Computed values

At the r2SCAN + spin-orbit coupling level, monoclinic Sc2OI3 [C2/m] shows a valence spin splitting of 0.00 meV, a valence spin splitting coefficient α of 0.00 eV Å, a conduction spin splitting of 0.00 meV and a conduction spin splitting coefficient α of 0.00 eV Å.
According to HSE06 + spin-orbit coupling, electrons in In2Se5 [Cc] has a highest power factor over relaxation time (with a coefficient of at least 100 microvolt per K, 300 K) of 2.4 ×10¹⁰ W/(m K² s), a highest power factor over relaxation time (with a coefficient of at least 100 microvolt per K, 600 K) of 6.9 ×10¹⁰ W/(m K² s) and a highest power factor over relaxation time (with a coefficient of at least 100 microvolt per K, 900 K) of 17 ×10¹⁰ W/(m K² s).
According to DFT-HSE06, NiGaO3 [P63/mmc] has a largest spin moment on one atom of 1.302 μB.
At the r2SCAN+rVV10 level, tantalum(110)/zirconium nitride (110) (rock salt type) shows a work of separation of 4.09 J/m², a work of adhesion (at most twice the metal's surface energy) of 4.09 J/m², a contact angle of 64.6 degrees and a spacing of 2.31 Å.
According to DFT-HSE06, Hg6Cu [R-3m] has a formation energy of 0.09 eV/atom.
According to DFT-r2SCAN, orthorhombic LaRhGe2 (lanthanum rhodium germanide) [Cmcm] has a mean phonon frequency (La) of 101 cm-1, a mean phonon frequency (Rh) of 151 cm-1 and a mean phonon frequency (Ge) of 154 cm-1.
According to DFT-HSE06, monoclinic Cr2V4S9 (chromium vanadium sulfide) [C2/c] has a calculated least direct gap of 0.43 eV.
According to r2SCAN+rVV10 with HSE06 band edges, substitutional Br on the S site in monoclinic HfS3 (hafnium sulfide) [P21/m] (Wyckoff 2e, fractional coordinates (0.74, 0.25, 0.45), defect formation energy minimized over allowed chemical potentials) (remark: further charges may be stable) has a formation energy with Fermi level at valence band top (charge +1) of 0.36 eV and a formation energy with Fermi level at valence band top (charge 0) of 2.23 eV.
According to r2SCAN+rVV10, a (11-1)-oriented surface of monoclinic C2H8Cl2CuN4 [C2/c] (outermost layer 3 N, subsurface H2N, from the bulk band edges) has a surface ionization energy of 6.46 eV.
According to DFT-r2SCAN, a (001)-oriented surface of monoclinic CdAs2 (cadmium arsenide) [P21/c] (film thickness 12.3 Å) has a surface ionization energy of 5.11 eV.
According to MACE-MPA-0 (machine-learned potential), tetragonal InGe2 (indium germanide) [I4/mmm] (remark: doubtful: it relaxed to a cell whose proportions differ from the given one's by over 8%; without LO-TO splitting) has a highest zone-center phonon of 113 cm-1.
According to DFT-HSE06, ScRu2P2 [I4/mmm] has a volume of 14.5 Å³/atom.
At the PBEsol+DMFT at 600 K with a fixed double counting, paramagnetic level, tetragonal intermetallic Co2Pd3 [I4/mmm] (double counting: fixed, kelvin: 600) shows a paramagnet's gap by DMFT of 0.0 eV, a paramagnet's largest lasting local moment along one axis by DMFT of 1.90 μB and a largest instantaneous local moment along one axis by DMFT of 1.99 μB.
At the r2SCAN+rVV10 level, orthorhombic NiHfTe2 (nickel hafnium telluride) [Cmce] shows an electrons per atom (filled shells, Ni 3d) of 8.9, a band centre from the Fermi level (filled shells, Ni 3d) of -1.97 eV, an electrons per atom (filled shells, Hf 5d) of 3.1, a band centre from the Fermi level (filled shells, Hf 5d) of -2.99 eV, an electrons per atom (filled shells, Te 5s) of 1.8 and a band centre from the Fermi level (filled shells, Te 5s) of -11.60 eV.
At the r2SCAN+rVV10 level, orthorhombic intermetallic K2AgBi [Cmcm] (300 K) shows a median free path (heat carriers) of 18 nm, a median speed (heat carriers) of 1.4 km/s and a median lifetime (heat carriers) of 11 ps.
According to DFT-HSE06, CsAlH [R-3m] has a calculated least direct gap of 0.42 eV, a calculated band gap with spin-orbit coupling of 0.36 eV and a calculated least direct gap with spin-orbit coupling of 0.42 eV.
At the r2SCAN+U+rVV10 level, rhombohedral MgMn3Cl8 (magnesium manganese chloride) [R-3m] shows an energy above hull of 1 meV/atom and a density of 2.88 g/cm³.
According to DFT-HSE06, orthorhombic CsAgO2 (cesium silver oxide) [Pmmm] has a lowest optical phonon at the zone centre (negative if imaginary) of 48.86 cm⁻¹.
At the DFT-PBEsol level, tetragonal intermetallic Y2CuZn4Ga3 [P-4m2] shows a density of states within about 0.2 eV of the Fermi level of 0.339 states/eV per atom.
According to DFT-HSE06, substitutional F on the O site in tetragonal TiSnO4 (titanium tin oxide) [I41md] (Wyckoff 8b, (x, y, z) = (0, 0.2, 0.24)) (remark: further charges may be stable) has a transition level above valence band (+1/0) of 3.13 eV and a transition level below conduction band (+1/0) of 0.31 eV.
According to DFT-r2SCAN, rhombohedral Li2RhOsO6 (lithium rhodium osmium oxide) [R3] has a volume of 9.6 Å³/atom.
At the DFT-r2SCAN level, NbNiP [Pnma] shows a unscreened plasma energy of free electrons of 2.29 eV, a least unscreened plasma energy over polarisations of 2.14 eV, a lowest plasmon of 22.70 eV, a sunlight absorbed by an opaque piece of 46 %, a daylight through a 10 nm film of 23 % and a width of hyperbolic range of 0.00 eV.
According to DFT-r2SCAN, monoclinic Ca3V2O8 (calcium vanadium oxide) [C2/m] has a percent change of axes for 1 percent of volume (a) of 0.80, a percent change of axes for 1 percent of volume (b) of 0.26 and a percent change of axes for 1 percent of volume (c) of -0.22.
According to r2SCAN+rVV10, C32H20Co2N2O8 [C2/m] has a bulk over shear modulus of 2.53, a longitudinal sound speed of 4.13 km/s, a transverse sound speed of 2.10 km/s, a mean sound speed of 2.35 km/s, a Debye temperature of 326 K and a minimum lattice thermal conductivity of 1.0 W/(m K).